VSiO3 [C2/c] | HSE06 | unit-cell volume 420.0 Å³ | number of formula units Z 8
MnCu2Al Heusler alloy [Fm-3m, No. 225] | r2SCAN | unit cell volume 206.0 Å³ | number of atoms in the cell 16
InGa3PBi3 [Pmm2, No. 25] | PBEsol | unit cell volume 238.9 Å³ | number of formula units Z 1 | volume per atom 29.86 Å³
Mo4S3Se4Te [Cm] | GFN1-xTB (tight binding) (remark: doubtful: it relaxed to a cell whose proportions differ from the given one's by over 8%) | unit cell volume 461.8 Å³ | number of formula units Z 2 | volume per atom 19.24 Å³
CaCo4Sn2Sb10 [P1, No. 1] | r2SCAN+rVV10 | conventional cell volume 373.7 Å³ | number of formula units Z 1
Ca3BiVO7 [I4mm, No. 107] | PBE | conventional cell volume (Z = 2) 345.7 Å³
SrAl4 [I4/mmm, No. 139] | MACE-MPA-0 (machine-learned potential) | cell volume V (10 atoms) 220.7 Å³
BaZnBiBr [R-3m, No. 166] | HSE06 | volume of the unit cell (hexagonal axes) 863.5 Å³ | number of atoms in the cell 24 | volume per atom 35.98 Å³
Rb4NaLi3O4 [Cm, No. 8] | r2SCAN+rVV10 | conventional cell volume 405.1 Å³ | number of atoms in the cell 24 | volume per atom 16.88 Å³
CuNbCl6 [P3, No. 143] | r2SCAN+D4 | cell volume (8 atoms) 196.9 Å³
Cd3(AsO4)2 [P21/c, No. 14] | r2SCAN+rVV10 | cell volume V (52 atoms) 720.2 Å³
In3GaSb4 [P-43m, No. 215] | LDA | unit cell volume 253.7 Å³ | number of formula units Z 1 | volume per atom 31.71 Å³
CoCuSbAs [P3m1, No. 156] | PET-OMat-S (machine-learned potential) | unit-cell volume 66.68 Å³ | number of formula units Z 1
Mg2TiTaO6 [P1, No. 1] | r2SCAN+U | unit cell volume (Z = 1) 108.3 Å³ | volume per atom 10.83 Å³
Sr2WO5 [Pnma, No. 62] | MACE-MPA-0 (machine-learned potential) | unit-cell volume 461.0 Å³ | number of atoms in the cell 32
ZnHgSe2 [P3m1, No. 156] | PBEsol | volume of the conventional unit cell 204.5 Å³ | number of formula units Z 2 | volume per atom 25.56 Å³